First-principles data

crystal & symmetry & method & result \\
\hline
Hf3TaN3 & R3m & r2SCAN+D3(BJ)-ATM & unit cell volume (hexagonal axes) 269.8 Å³; number of formula units Z 3; volume per atom 12.85 Å³ \\
LiZn$_{3}$BO$_{5}$ & P2$_{1}$, No. 4 & r2SCAN meta-GGA & cell volume 396.8 Å³; number of atoms in the cell 40 \\
GaBrI2 & P-1 & DFT-LDA & conventional cell volume 274.0 Å³; number of atoms in the cell 8 \\
AgCuZnSiSe4 & I-4 & r2SCAN meta-GGA & unit-cell volume 361.3 Å³; number of formula units Z 2 \\
tetragonal potassium azide & - & B3LYP & cell volume (16 atoms) 279.4 Å³ \\
ZnIn$_{3}$AsSe$_{4}$ & P1, No. 1 & HSE06 hybrid DFT & conventional cell volume (Z = 1) 254.3 Å³; volume per atom 28.25 Å³ \\
half-Heusler LiGaSi & - & r2SCAN meta-GGA & cell volume 198.0 Å³; number of formula units Z 4 \\
KNa$_{2}$SbI$_{6}$ & P4/m, No. 83 & GGA-PBEsol & volume of the unit cell 440.0 Å³; number of atoms in the cell 10 \\
ordered ZrVSn$_{0.5}$Ge$_{0.5}$ & Imma, No. 74 & HSE06 hybrid DFT & unit cell volume 433.3 Å³; number of atoms in the cell 24 \\
Cs$_{3}$RbAu$_{2}$P$_{2}$ & Pm, No. 6 & PET-MAD-S 1.6 (machine-learned potential) & unit cell volume 273.8 Å³; number of formula units Z 1 \\
Mo6AlGe & Pm-3 & PET-OMat-S (machine-learned potential) & volume of the conventional unit cell (8 atoms) 121.9 Å³ \\
BaRhO3 & Pnma & r2SCAN meta-GGA & cell volume 295.4 Å³; number of formula units Z 4 \\
Hf$_{4}$ZnGaN$_{2}$ & P$\bar{6}$m2, No. 187 & rVV10 & unit cell volume (Z = 1) 127.3 Å³ \\
RuAgO$_{3}$ & Pmmm, No. 47 & MACE-MPA-0 (machine-learned potential) & volume of the conventional unit cell (Z = 1) 61.94 Å³ \\
Sr2PtAl7 & P-4m2 & r2SCAN meta-GGA & conventional cell volume 212.0 Å³; number of atoms in the cell 10 \\
EuCo$_{9}$Si$_{2}$ & I4$_{1}$/amd, No. 141 & r2SCAN meta-GGA & unit cell volume 593.8 Å³; number of formula units Z 4; volume per atom 12.37 Å³ \\